Simulation summary

LaFeAl2O6 (space group Fm-3m) / RPBE (remark: not the ground state) / volume of the unit cell 432.5 Å³ / number of atoms in the cell 40 / volume per atom 10.81 Å³
Rb2Al2PbSn (space group #99) / DFT-PBEsol / volume of the conventional unit cell (Z = 1) 192.6 Å³
TiTaC2 (space group #123) / DFT-r2SCAN / unit cell volume 42.68 Å³ / number of formula units Z 1
MoO3·H2O (space group Cm) / r2SCAN+rVV10 / volume of the conventional unit cell 149.9 Å³ / number of atoms in the cell 14 / volume per atom 10.71 Å³
InBiS (space group #156) / DFT-PBEsol / cell volume V (12 atoms) 295.0 Å³
kagome metal CsTi3Bi5 / optB88-vdW / unit cell volume (9 atoms) 277.5 Å³
BaLa2Pt (space group #166) / PET-MAD-S 1.6 (machine-learned potential) / cell volume V (hexagonal axes, Z = 3) 494.5 Å³
V3Ir2 (space group #123) / DFT-r2SCAN / volume of the conventional unit cell 136.0 Å³ / number of atoms in the cell 10